Formula	Functional	Remark	Result
junction between CaZrO<sub>3</sub> and PbSn<sub>0.75</sub>Hf<sub>0.25</sub>O<sub>3</sub> on a (001) La<sub>0.5</sub>Bi<sub>0.5</sub>ScO<sub>3</sub> substrate	a dielectric-dependent hybrid + SOC	-	valence band step from PbSn0.75Hf0.25O3 to CaZrO3 -0.818 eV; calculated E<sub>g</sub>(CaZrO<sub>3</sub>) 6.110 eV; calculated E<sub>g</sub>(PbSn0.75Hf0.25O3) 3.443 eV
junction between Sn<sub>0.09375</sub>Ge<sub>0.90625</sub> and AlSb<sub>0.375</sub>P<sub>0.625</sub> on a (110) Ge substrate	HSE06 + SOC	-	valence band step from AlSb0.375P0.625 to Sn0.09375Ge0.90625 0.976 eV; calculated E<sub>g</sub>(Sn0.09375Ge0.90625) 0.364 eV; calculated E<sub>g</sub>(AlSb0.375P0.625) 1.252 eV
junction between Al<sub>0.9375</sub>Ga<sub>0.0625</sub>P<sub>0.375</sub>Sb<sub>0.625</sub> and InP on a (001) InP substrate	HSE06 + SOC	-	valence band step from InP to Al<sub>0.9375</sub>Ga<sub>0.0625</sub>P<sub>0.375</sub>Sb<sub>0.625</sub> 0.518 eV; calculated E<sub>g</sub>(Al<sub>0.9375</sub>Ga<sub>0.0625</sub>P<sub>0.375</sub>Sb<sub>0.625</sub>) 1.375 eV; calculated E<sub>g</sub>(InP) 1.384 eV
junction between In<sub>0.1875</sub>Al<sub>0.75</sub>Ga<sub>0.0625</sub>N and Ga<sub>0.4375</sub>Al<sub>0.5625</sub>N on a (10−10) GaN substrate	HSE06 + SOC	this method failed a lab check: barrier for holes	valence band step from Ga0.4375Al0.5625N to In0.1875Al0.75Ga0.0625N -0.062 eV
junction between Pb<sub>0.5</sub>Sr<sub>0.5</sub>HfO<sub>3</sub> and Ba<sub>0.5</sub>Ca<sub>0.5</sub>Sn<sub>0.75</sub>Ti<sub>0.25</sub>O<sub>3</sub> on a (001) Ba<sub>0.5</sub>Ca<sub>0.5</sub>Sn<sub>0.75</sub>Ti<sub>0.25</sub>O<sub>3</sub> substrate	a dielectric-dependent hybrid + SOC	-	valence band step from Ba0.5Ca0.5Sn0.75Ti0.25O3 to Pb0.5Sr0.5HfO3 1.170 eV; calculated E<sub>g</sub>(Pb0.5Sr0.5HfO3) 3.915 eV; calculated E<sub>g</sub>(Ba<sub>0.5</sub>Ca<sub>0.5</sub>Sn<sub>0.75</sub>Ti<sub>0.25</sub>O<sub>3</sub>) 4.977 eV
junction between Al<sub>0.125</sub>Ga<sub>0.875</sub>As<sub>0.375</sub>Sb<sub>0.625</sub> and Sn<sub>0.125</sub>Ge<sub>0.875</sub> on a (110) ZnS<sub>0.4</sub>Te<sub>0.6</sub> substrate	HSE06 + SOC	-	valence band step from Sn0.125Ge0.875 to Al0.125Ga0.875As0.375Sb0.625 -0.167 eV; calculated E<sub>g</sub>(Al<sub>0.125</sub>Ga<sub>0.875</sub>As<sub>0.375</sub>Sb<sub>0.625</sub>) 0.822 eV; calculated E<sub>g</sub>(Sn0.125Ge0.875) 0.123 eV
Al0.625Ga0.375As/Cd0.0625Mg0.9375S on GaAs(110)	HSE06 + SOC	-	valence band step from Cd<sub>0.0625</sub>Mg<sub>0.9375</sub>S to Al<sub>0.625</sub>Ga<sub>0.375</sub>As 2.324 eV; calculated E<sub>g</sub>(Al<sub>0.625</sub>Ga<sub>0.375</sub>As) 1.952 eV; calculated E<sub>g</sub>(Cd<sub>0.0625</sub>Mg<sub>0.9375</sub>S) 4.265 eV
junction between Y0.5La0.5ScO3 and Ag0.5Na0.5NbO3 on a (001) Ag0.5Na0.5NbO3 substrate	a dielectric-dependent hybrid + SOC	-	valence band step from Ag0.5Na0.5NbO3 to Y0.5La0.5ScO3 -0.610 eV; calculated E<sub>g</sub>(Y0.5La0.5ScO3) 6.368 eV; calculated E<sub>g</sub>(Ag0.5Na0.5NbO3) 2.486 eV
junction between Ge and In<sub>0.3125</sub>Al<sub>0.6875</sub>As<sub>0.375</sub>P<sub>0.625</sub> on a (110) GaAs substrate	HSE06 + SOC	-	valence band step from In<sub>0.3125</sub>Al<sub>0.6875</sub>As<sub>0.375</sub>P<sub>0.625</sub> to Ge 1.23 eV; calculated E<sub>g</sub>(Ge) 0.711 eV; calculated E<sub>g</sub>(In<sub>0.3125</sub>Al<sub>0.6875</sub>As<sub>0.375</sub>P<sub>0.625</sub>) 2.00 eV
KTa0.5Sb0.5O3/KTa0.5Nb0.5O3 on SrTiO3(001)	a dielectric-dependent hybrid + SOC	-	valence band step from KTa<sub>0.5</sub>Nb<sub>0.5</sub>O<sub>3</sub> to KTa<sub>0.5</sub>Sb<sub>0.5</sub>O<sub>3</sub> -0.483 eV; calculated E<sub>g</sub>(KTa<sub>0.5</sub>Sb<sub>0.5</sub>O<sub>3</sub>) 5.484 eV; calculated E<sub>g</sub>(KTa<sub>0.5</sub>Nb<sub>0.5</sub>O<sub>3</sub>) 3.378 eV
junction between Ga0.8125Al0.1875N and In0.0625Al0.0625Ga0.875N on a (0001) Ga0.8125Al0.1875N substrate	HSE06 + SOC	this method failed a lab check: barrier for holes	valence band step from In0.0625Al0.0625Ga0.875N to Ga0.8125Al0.1875N -0.194 eV
ZnS0.0625Se0.9375/AlAs on Ge(110)	HSE06 + SOC	-	valence band step from AlAs to ZnS<sub>0.0625</sub>Se<sub>0.9375</sub> -0.541 eV; calculated E<sub>g</sub>(ZnS<sub>0.0625</sub>Se<sub>0.9375</sub>) 2.328 eV; calculated E<sub>g</sub>(AlAs) 1.967 eV